Simulation summary

B1 CaO was studied in a thermal average over PBEsol's bands (fitted to HSE06's), where its HSE06 conductivity effective mass of electrons equals 0.558 m_0.